Computed values

Q: What does r²SCAN give for the (001) face of NiTe3 (Pnnm) (slab: large)?
A: The E_ads of COOH (r2SCAN) is -0.27 eV, the E_ads of HCOO (r2SCAN) is -0.52 eV and the COOH adsorption energy minus HCOO adsorption energy with the r2SCAN meta-GGA functional is 0.25 eV.